Simulation summary

r2SCAN+rVV10 predicts that Cl$_6$PuRb$_2$ [P6$_3$mc, #186] has an enthalpy of formation of -2.3 eV per atom. r2SCAN meta-GGA gives F$_5$K$_2$OV [I4mm, #107] an enthalpy of formation of -3.0 eV per atom. r2SCAN meta-GGA predicts that N$_3$O$_2$ScTa$_2$ [Cmcm, #63] has an enthalpy of formation of -2.2 eV per atom. r2SCAN meta-GGA predicts that Al$_2$NiTc [Fm$\bar{3}$m, #225] has an enthalpy of formation of -0.5 eV per atom. r2SCAN meta-GGA predicts that CoCuGe$_2$Hf$_2$ [P3m1, #156] has an enthalpy of formation of -0.6 eV per atom. Measurements on HfO2 (phase not stated) find a formation enthalpy of -1113 kJ/mol (298 K). DFT (PBE) predicts that tetragonal HfO$_2$ (remark: doubtful: it includes the strain energy of another functional's geometry) has an enthalpy of formation of -3.4 eV per atom. r2SCAN meta-GGA gives RuSSe [P2$_1$3, #198] an enthalpy of formation of -0.6 eV per atom. r2SCAN meta-GGA predicts that CsF$_4$Fe [P4/mmm, #123] has an enthalpy of formation of -2.8 eV per atom. Experiment gives PbTe (altaite, Fm-3m) a formation enthalpy of -70.91 kJ/mol (298 K). r2SCAN meta-GGA gives PbTe [R$\bar{3}$m, #166] an enthalpy of formation of -0.3 eV per atom. r2SCAN meta-GGA gives INbO$_2$ [Pnma, #62] an enthalpy of formation of -2.2 eV per atom. r2SCAN meta-GGA predicts that BiInIr$_2$S$_6$ [R3, #146] (no spin) has an enthalpy of formation of -0.5 eV per atom. r2SCAN meta-GGA predicts that As$_3$BaCu$_2$Mn$_2$ [P$\bar{4}$m2, #115] has an enthalpy of formation of -0.6 eV per atom.